DFT results

## FeCoNi2 (Pmmm)
DFT-PBEsol results
conventional cell volume (4 atoms): 40.35 Å³
volume per atom: 10.09 Å³

## UCu2P2O10 (C2/m)
PBEsol+U results
unit-cell volume: 394.4 Å³
number of atoms in the cell: 30
volume per atom: 13.15 Å³

## Hf5Hg2B8 (P-3m1)
DFT (r2SCAN) results
unit-cell volume: 182.0 Å³
number of atoms in the cell: 15
volume per atom: 12.13 Å³

## NaLi7 (Im-3m)
PET-OMat-S (machine-learned potential) results
unit cell volume (16 atoms): 353.7 Å³

## RuB (P-6m2)
DFT (r2SCAN) results
unit cell volume: 20.10 Å³
number of atoms in the cell: 2

## Ba2TiRuO6 (P4/mmm)
SevenNet-l3i5 (machine-learned potential) results
conventional cell volume (10 atoms): 132.4 Å³

## RbCuTiO3 (Cmcm)
r2SCAN+rVV10 results
cell volume (Z = 4): 407.8 Å³

## AsSCl (P3m1)
rVV10 results
unit cell volume (3 atoms): 69.16 Å³
volume per atom: 23.05 Å³

## CdIn2S4 (C2)
PET-OMat-S (machine-learned potential) results
conventional cell volume (Z = 2): 379.0 Å³

## TaAl (P4/mmm)
DFT-PBE results
volume of the conventional unit cell (2 atoms): 33.63 Å³

## Mg2GeSiN4 (P21)
SevenNet-0 (machine-learned potential) results
volume of the unit cell: 183.0 Å³
number of atoms in the cell: 16
volume per atom: 11.44 Å³

## SiH2ClI (Pna21)
HSE06+D3 results
volume of the unit cell (Z = 8): 1053 Å³

## Fe2N (P-3m1)
DFT-PBEsol results
unit cell volume (3 atoms): 27.64 Å³

## Ba2BiTaO6 (P4/mmm)
DFT-PBE results
unit cell volume: 162.7 Å³
number of atoms in the cell: 10

## β-W
MACE-MPA-0 (machine-learned potential) results
cell volume V: 129.3 Å³
number of atoms in the cell: 8

## Pd4NiAuSn2 (Pmmm)
SevenNet-0 (machine-learned potential) results
volume of the unit cell (Z = 1): 131.5 Å³

## TiMoCo4 (R-3m)
DFT-PBEsol results
unit cell volume (hexagonal axes): 420.2 Å³
number of atoms in the cell: 36

## MnFe3Al2 (Cmmm)
DFT (r2SCAN) results
cell volume (Z = 2): 152.0 Å³

## orthorhombic MgSiN2 (Pna21)
AM05 results
volume of the conventional unit cell (Z = 4): 172.9 Å³
volume per atom: 10.81 Å³

## MgZn2As2 (P-3m1)
PET-OMat-S (machine-learned potential) results
conventional cell volume (Z = 1): 98.39 Å³

## CH6Br3CaN3 (Pnma)
r2SCAN+rVV10 results
volume of the unit cell: 955.9 Å³
number of formula units Z: 4

## La2TeSeCl2 (Pmm2)
r2SCAN+D3(BJ) results
unit cell volume: 209.3 Å³
number of formula units Z: 1
volume per atom: 34.89 Å³

## FrScO2 (P63/mmc)
hybrid DFT (HSE06) results
unit-cell volume: 134.6 Å³
number of atoms in the cell: 8

## TlTbS2 (R-3m)
r2SCAN+rVV10 results
cell volume (hexagonal axes): 310.7 Å³
number of formula units Z: 3
volume per atom: 25.89 Å³